DFT results

r2SCAN gives IrFeLa₂Si₄ [No. 38] a highest spin moment in any atom-centred sphere of 1.65 Bohr magnetons.

r2SCAN gives UB₁₂H₁₂ [No. 159] a highest spin moment in any atom-centred sphere of 2.98 Bohr magnetons, an average spin splitting in the highest 1 eV of occupied states of 0.001 eV, an average spin splitting within 1 eV above the conduction band minimum of 0.015 eV and a relative energy of the lowest-lying non-altermagnetic spin structure (lowest altermagnet taken as zero) of 1.3 meV per magnetic atom.

r2SCAN+rVV10 predicts that ReK₂I₆ [No. 14] has a highest spin moment in any atom-centred sphere of 2.12 Bohr magnetons, an average spin splitting in the highest 1 eV of occupied states of 0.016 eV, an average spin splitting within 1 eV above the conduction band minimum of 0.005 eV and a relative energy of the lowest-lying non-altermagnetic spin structure (lowest altermagnet taken as zero) of 0.9 meV per magnetic atom.

r2SCAN predicts that KGd(CO3)2 [C2/c] has a highest spin moment in any atom-centred sphere of 6.87 Bohr magnetons.

r2SCAN gives Zn₃Cr₄Zr₂N₃ [No. 15] a highest spin moment in any atom-centred sphere of 2.37 Bohr magnetons and a relative energy of the lowest-lying non-altermagnetic spin structure (lowest altermagnet taken as zero) of -2.8 meV per magnetic atom.

r2SCAN gives V2RuIr [Immm] a highest spin moment in any atom-centred sphere of 0.73 Bohr magnetons.

r2SCAN+U+rVV10 gives MnSrTl₂Cl₆ [No. 148] a highest spin moment in any atom-centred sphere of 4.49 Bohr magnetons.

r2SCAN+U predicts that VIn₂F₄ [No. 139] has a highest spin moment in any atom-centred sphere of 2.24 Bohr magnetons.

r2SCAN predicts that SnTaTi₆ [No. 38] has a highest spin moment in any atom-centred sphere of 0.37 Bohr magnetons.

r2SCAN+U predicts that VCsF₄ [No. 13] has a highest spin moment in any atom-centred sphere of 1.50 Bohr magnetons and a relative energy of the lowest-lying non-altermagnetic spin structure (lowest altermagnet taken as zero) of -0.6 meV per magnetic atom.

r2SCAN+U predicts that ULiNa₂O₄ [No. 139] has a highest spin moment in any atom-centred sphere of 0.84 Bohr magnetons.

r2SCAN gives IrAgBr₂F₄ [No. 2] a highest spin moment in any atom-centred sphere of 0.64 Bohr magnetons.